DFT results

MgKAs [P4/nmm, #129] / diffusion Monte Carlo on cohesion (with LDA's fixed nodes, against r2SCAN) / diffusion Monte Carlo correction to the cohesive energy -0.05 eV/atom
Be<sub>2</sub>CaP<sub>2</sub> [P-3m1, #164] / diffusion Monte Carlo on cohesion (with LDA's fixed nodes, against r2SCAN) / diffusion Monte Carlo correction to the cohesive energy -0.27 eV/atom